| compound | symmetry | theory | molar heat capacity C_p at 300 K using the PBEsol functional [J/(mol K)] |
|---|---|---|---|
| TmTl3 | Pm-3m | PBEsol, quasi-harmonic to first order, at constant pressure, with the electrons' part, if any | 104.4 |
| triclinic GaKTeO₅ | P-1, #2 | PBEsol, quasi-harmonic to first order, at constant pressure | 155.2 |
| orthorhombic Al₃Hf₂ | Fdd2, #43 | PBEsol, quasi-harmonic to first order, at constant pressure, with the electrons' part, if any | 115.5 |
| CsCl-type MgTb | - | PBEsol, quasi-harmonic to first order, at constant pressure, with the electrons' part, if any | 50.2 |